First-principles data

We ran optPBE-vdW on the neutral H interstitial (H(i)) in orthorhombic Au3Pd in Pmm2 (calculated in a cell of 32 atoms) and found that its electronic density of states near the Fermi level (within about 0.4 eV) is 0.342 states/eV per atom. We ran DFT-PBEsol on rhombohedral AuCa2N in R-3m and found that its enthalpy of formation is -0.8 eV per atom. We ran r2SCAN+rVV10 on K2CuSnCl5 in Cmc21 and found that its calculated energy band gap is 2.1 eV. When non-crystalline In–Ge–O (33 at.% In, 5.8 at.% Ge and 61.2 at.% O) is calculated with r2SCAN+rVV10 (remark: a learned potential made the glass), the dens. is 6.53 g/cm^3. When the interface between ScRu and In2AsP(110) is calculated with r2SCAN with HSE06 band edges (remark: this method failed its lab check), the n-type barrier height is -0.15 eV and the p-type barrier height is 0.90 eV. We ran HSE06 + spin-orbit coupling on rock-salt lutetium monobismuthide and found that its σ/τ (undoped, 300 K) is 150 ×10¹⁸ per Ω m s, its σ/τ (undoped, 600 K) is 150 ×10¹⁸ per Ω m s and its σ/τ (undoped, 900 K) is 150 ×10¹⁸ per Ω m s. When monoclinic Hf2MnSi2 in C2/m is calculated with DFT (r2SCAN), the N(E_F) is 0.53 per eV per atom. When orthorhombic Mg2PtSr in Cmcm is calculated with DFT (r2SCAN), the superconducting energy gap is 0.018 meV, the superconducting London penetration depth is 54 nm, the coherence length ξ is 4300 nm, the electronic specific heat coefficient γ including electron-phonon enhancement is 8.2 mJ/(K² mol of formula units), the N(E_F) for both spins is 0.63 per eV per atom and the intraband plasma frequency Ω_p is 4.3 eV. When orthorhombic Co2IrMo in Amm2 is calculated with DFT-PBEsol, the enthalpy of formation is -0.2 eV per atom. We ran r2SCAN+rVV10 on monoclinic Bi6Ca2In in C2/m and found that its C44 is 31.6 GPa, its C55 is 14.2 GPa, its C66 is 13.9 GPa, its C15 is 13.5 GPa, its C25 is -6.0 GPa and its C35 is 4.8 GPa. We ran DFT (r2SCAN) on Y3Ir2Zn9 in Immm and found that its Y 4d partial density of states at the Fermi level per eV per Y atom is 1.21, its Ir 5d partial density of states at the Fermi level per eV per Ir atom is 0.53 and its Zn 3d partial density of states at the Fermi level per eV per Zn atom is 0.015. We ran DFT-PBEsol on Li2TiGeO5 in P4/nmm and found that its high-frequency dielectric constant is 3.77. We ran DFT (r2SCAN) on orthorhombic Ge2MgRu in Cmcm and found that its Mg-site V_zz is -2.60 ×10²¹ V/m², its electric field gradient asymmetry η at the magnesium nucleus is 0.39, its magnitude of the Mg quadrupole coupling constant is 12.5 MHz, its Mg NQR frequency ν_NQR (highest line) is 3.64 MHz, its Ru-site V_zz is 8.65 ×10²¹ V/m² and its electric field gradient asymmetry η at the ruthenium nucleus is 0.20. When tetragonal GaMg3 in I4/mmm is calculated with DFT (r2SCAN), the plasma frequency is 7.90 eV, the rms Fermi velocity ⟨v_F²⟩^(1/2) is 11.4 ×10⁵ m/s, the ρ·λ is 9.31 ×10⁻¹⁶ Ω m², the lowest plasma frequency ω_p is 7.80 eV, the maximum plasma energy ħω_p is 8.10 eV and the resistivity–mean free path product along the best axis is 9.09 ×10⁻¹⁶ Ω m². We ran DFT (r2SCAN) on tetragonal Al6CuLa2Zn in P4mm and found that its N(E_F) is 0.19 per eV per atom. When hexagonal InPtTi in P-62m is calculated with DFT (r2SCAN), the nearest-neighbour bond length d(Pt–In) is 2.69 Å and the nearest-neighbour bond length d(Ti–Pt) is 2.85 Å. We ran DFT (r2SCAN) on monoclinic C3In3Ti2Zr4 in C2/c and found that its plasma frequency is 3.33 eV, its rms Fermi velocity ⟨v_F²⟩^(1/2) is 5.07 ×10⁵ m/s, its ρ·λ is 23.5 ×10⁻¹⁶ Ω m², its lowest plasma frequency ω_p is 1.48 eV, its maximum plasma energy ħω_p is 3.95 eV and its resistivity–mean free path product along the best axis is 17.1 ×10⁻¹⁶ Ω m². We ran hybrid DFT (HSE06) on monoclinic MgO7P2V in P2_1/c and found that its calculated energy band gap is 4.1 eV. We ran DFT (r2SCAN) on the (010) surface plane of orthorhombic Co2IrPt in Cmcm (slab: large) and found that its O adsorption energy (r2SCAN) is -0.01 eV. When monoclinic FeK2Li3O4 in P2_1/c is calculated with r2SCAN+U, the C44 is 35.9 GPa, the C55 is 35.9 GPa, the C66 is 36.8 GPa, the C15 is -1.6 GPa, the C25 is 5.0 GPa and the C35 is -9.0 GPa. When tetragonal Ga2GeNi9 in P4/mmm is calculated with DFT (r2SCAN), the C11 is 297 GPa, the C12 is 162 GPa, the C13 is 162 GPa, the C33 is 296 GPa, the C44 is 130 GPa and the C66 is 131 GPa. We ran DFT (r2SCAN) on orthorhombic CuS3TlZr in Cmcm and found that its electron effective mass is 0.84 m_0. When negative charge carriers (e⁻) in rhombohedral AuO2Y in R-3m is calculated with r2SCAN + spin-orbit coupling, the Seebeck coefficient S at T = 600 K and doping concentration 1e+18 cm⁻³ is -595 μV K⁻¹, the Seebeck coefficient S at T = 600 K and doping concentration 1e+19 cm⁻³ is -397 μV K⁻¹, the Seebeck coefficient S at T = 600 K and doping concentration 1e+20 cm⁻³ is -208 μV K⁻¹ and the Seebeck coefficient S at T = 600 K and doping concentration 1e+21 cm⁻³ is -70 μV K⁻¹. We ran DFT (r2SCAN) on rhombohedral B39Be3La7 in R3 and found that its shear elastic modulus is 123 GPa and its Young modulus is 297 GPa.